Calculated properties

When NiAs-type NiS is calculated with DFT-r2SCAN, the unit cell volume is 56.16 Å³ and the number of formula units Z is 2.

We ran HSE12+SOC on Mg3LaSc2 in P4/mmm and found that its unit cell volume is 155.8 Å³ and its number of formula units Z is 1.

When orthorhombic Sb2Se3 is calculated with DFT (LDA), the unit cell volume is 521.6 Å³, the number of atoms in the cell is 20 and the volume per atom is 26.08 Å³.

When Mg2Ni10As3P in C2 is calculated with DFT-PBEsol, the unit cell volume is 408.3 Å³ and the number of formula units Z is 2.

When AgPbI3 in Cmc2_1 is calculated with r2SCAN+rVV10, the unit cell volume (20 atoms) is 787.0 Å³.

When TlLu3Sc4O12 in Pm is calculated with DFT-r2SCAN, the unit cell volume is 240.8 Å³, the number of formula units Z is 1 and the volume per atom is 12.04 Å³.

When ZnInAsS in R3m is calculated with DFT-PBEsol, the unit cell volume (hexagonal axes, Z = 3) is 287.4 Å³.

When In3TiCu2O6 in C2/m is calculated with DFT-HSE06 (remark: doubtful), the unit cell volume (Z = 4) is 684.9 Å³.

We ran DFT-PBE on CdZnS2 in P-4m2 and found that its unit cell volume is 91.92 Å³, its number of atoms in the cell is 4 and its volume per atom is 22.98 Å³.

We ran r2SCAN+rVV10 on AgAl3 in Pm-3m and found that its unit cell volume (Z = 1) is 65.48 Å³.

We ran r2SCAN+rVV10 on C20H20N4 in P-1 and found that its unit cell volume (44 atoms) is 398.2 Å³.

When Fe6AlSi in P4/mmm is calculated with DFT-r2SCAN, the unit cell volume (Z = 1) is 93.84 Å³.

When Ga2InB3P6 in P3m1 is calculated with rev-vdW-DF2, the unit cell volume is 200.6 Å³ and the number of formula units Z is 1.

When LiAlV4O6 in C2/m is calculated with r2SCAN+U, the unit cell volume (24 atoms) is 226.6 Å³.

We ran DFT-PBEsol on ScSe in P63/mmc and found that its unit cell volume (4 atoms) is 79.38 Å³.

When MnF3·3H2O in P2_1/c is calculated with r2SCAN+U+rVV10, the unit cell volume (Z = 4) is 481.0 Å³ and the volume per atom is 9.250 Å³.